DFT results

Calculations on orthorhombic nickel platinum oxide NiPtO$_4$ (Cmmm) with r2SCAN+U yield a density of states at the Fermi level of 0.11 per eV per atom. Calculations on tetragonal cesium rubidium sulfide CsRbS (P4/nmm) with r2SCAN+rVV10 yield a V/N of 40.9 Å³/atom. Calculations on In2AlBN4 (Amm2) with mBEEF yield a calculated bandgap energy of 0.94 eV. With r2SCANh, we obtain for fluorite calcium fluoride a C$_{33}$ of 174 GPa, a C$_{44}$ of 36.0 GPa and a C$_{66}$ of 36.0 GPa. When it is measured, the C44 is 34.7 GPa (cubic, single crystal, 298 K) and the C66 is 33.8 GPa (fluorite, single crystal). Calculations on Ag5Zn4 (I4/mmm) with phonons alone in r2SCAN, at 300 K yield an electron λ$_{mfp}$ (300 K, r2SCAN, any SOC correction applied) of 14.5 nm and a phonon-limited electrical resistivity at 300 K (r2SCAN, including any spin-orbit correction) of 6.29 μΩ-cm. Calculations on Ti5NiSn2 (Pm) with r2SCAN yield a n(Ti 3d) per atom summed over filled states of 3.0, an occupied Ti 3d band centre relative to E$_F$ of -1.41 eV, a n(Ni 3d) per atom summed over filled states of 8.9, an occupied Ni 3d band centre relative to E$_F$ of -1.99 eV, a n(Sn 5s) per atom summed over filled states of 1.4 and an occupied Sn 5s band centre relative to E$_F$ of -8.28 eV. Calculations on tetragonal La-Y-Pd-Ga compound LaYPd$_5$Ga$_2$ (P4/mmm) with r2SCAN yield an electric field gradient V$_{zz}$ at La of -1.67 ×10²¹ V/m², an EFG asymmetry parameter η at the La site of 0.00, an absolute value of the nuclear quadrupole coupling constant of lanthanum of 8.33 MHz, a highest NQR transition frequency for La of 1.79 MHz, an electric field gradient V$_{zz}$ at Y of -4.23 ×10²¹ V/m² and an EFG asymmetry parameter η at the Y site of 0.00. With r2SCAN+rVV10, we obtain for trigonal calcium europium telluride CaEu$_2$Te$_3$ (P-3m1) a minimum Ca–Te interatomic distance of 3.19 Å and a minimum Eu–Te interatomic distance of 3.25 Å. Calculations on orthorhombic barium strontium copper oxide BaSrCuO$_3$ (Pmmn) (2 + 2 superlattice) with MACE-MPA-0 (machine-learned potential) yield a shear modulus (VRH average) of 46.64 GPa, a Young's modulus E in the Hill approximation of 119.1 GPa, a VRH Poisson's ratio of 0.276, a longitudinal sound speed in the polycrystalline material of 5.124 km/s, a v$_t$ (polycrystal) of 2.849 km/s and a Θ$_D$ (elastic) of 373.3 K. With r2SCAN, we obtain for FrAm(SeO4)2 (P-1) a convex hull distance ΔE$_{hull}$ of 0.0 meV/atom, a density of 5.12 g/cc and an E$_{form}$ (SOC) of -1.542 eV atom⁻¹. With r2SCAN+rVV10, we obtain for R-3m MoB2(10-14) on Pmc21 AlInN2(100) [wurtzite (11-20)] a shortest film–substrate distance of 1.50 Å and a potential step due to the interface dipole of 1.72 eV. With r2SCAN, we obtain for tetragonal Mg-Zr compound Mg$_7$Zr (I4/mmm) a n(Zr 4d) per atom summed over filled states of 4.0 and an occupied Zr 4d band centre relative to E$_F$ of -0.99 eV.